Formula, Space group, Functional, Unit-cell volume [Å³], Number of formula units Z
PbGeO3, Pm-3m, r2SCAN, 57.05, 1